Computed values

CaPdP2O7 [Imma], at 300 K / DFT-r2SCAN / median heat-carrier MFP: 15 nm / median heat-carrier speed: 2.6 km s⁻¹ / median phonon scattering time for heat-carrying modes: 5.7 ps
Ba8Rh2Au3 [C2/m, No. 12] / DFT-r2SCAN / magnetization: 0.009 T / P(EF): 3 %